compound	space group	method	unit cell volume [Å³]	number of formula units Z	volume per atom [Å³]
Sc2Br4ICl	No. 8	r2SCAN+D3(BJ)	500.4	2	31.27